Computed values

Compound & Space group & System & Functional & Linear specific heat coefficient γ [mJ/(mol K²)] & lab value \\
\hline
Ru$_{2}$Co (0001) & P$\bar{3}$m1 & 12.6 Å film & PBEsol+DMFT & 19.137 & - \\
Sc6MnAs2 & - & (10-10) film, about 12 Å thick (on the ordered crystal's own axes) & PBEsol+DMFT & 17.442 & - \\
Cr$_{3}$VCN & Imm2 & - & PBEsol+DMFT & 16.602 & - \\
LuNiSiN & P4/nmm & - & PBEsol+DMFT & 4.160 & - \\
BaScRhO6 & P-31c & -3% biaxial strain in the (0001) plane, other dimensions held & PBEsol+DMFT & 18.585 & - \\
TiTe & P$\bar{6}$m2 & - & PBEsol+DMFT & 1.572 & - \\
NbO & Pm$\bar{3}$m & +6.75% shear strain between [001] and [110] & PBEsol+DMFT & 2.892 & unstrained NbO (ordered defect NaCl, Pm-3m): Sommerfeld coefficient = 2.48 mJ/(mol K²) \\
Ti2S & P63/mmc & - & PBEsol+DMFT & 5.502 & - \\
Sc$_{2}$RuPt & P4/mmm & - & PBEsol+DMFT & 2.540 & - \\
MnFe$_{2}$Ni & I4/mmm & - & PBEsol+DMFT & 60.04 & - \\
WMoN2 & P3m1 & - & PBEsol+DMFT & 6.004 & - \\
RuIrO$_{4}$ & Cmmm & +1% uniaxial strain along [010] & PBEsol+DMFT & 11.640 & - \\
TaCoGa$_{2}$ & Cmcm & - & PBEsol+DMFT & 4.744 & - \\
Co4Ag3 & I4/mmm & - & PBEsol+DMFT & 198.45 & - \\
Cr$_{3}$Hf$_{2}$Ta$_{3}$C$_{8}$ & P2/m & +3% uniaxial strain along [001] & PBEsol+DMFT & 69.44 & - \\
SrNiSiN (100) & P4/nmm & 5.6 Å film & PBEsol+DMFT & 3.764 & - \\
YRhIn2 & Cmcm & - & PBEsol+DMFT & 6.468 & - \\
CaCoGe & P4/nmm & at 3 GPa & PBEsol+DMFT & 5.997 & - \\
NbTiGeSi3 & C2 & - & PBEsol+DMFT & 4.056 & - \\
TaV2Ge2 & P4/mbm & +1% uniaxial strain along [100] & PBEsol+DMFT & 11.840 & - \\
Co$_{3}$Pt$_{2}$Ni$_{3}$ & Pmmm & - & PBEsol+DMFT & 190.00 & - \\
Cr & Pm$\bar{3}$n & - & PBEsol+DMFT & 1.415 & Cr (Im-3m): Sommerfeld coefficient = 1.47 mJ/(mol K²) (low-temperature calorimetry) \\
Pt$_{3}$AlNi$_{4}$ & Pmm2 & - & PBEsol+DMFT & 68.688 & - \\
Mo$_{5}$B$_{2}$P & I4/mcm & - & PBEsol+DMFT & 13.712 & - \\